First-principles data

At the HSE06 level, Cu2CdSiSe4 [I-42m] (remark: with a line 77% as strong at 190 cm⁻¹) shows a HSE06 frequency of the most intense Raman mode in the 150–450 cm⁻¹ range of 219 cm^-1.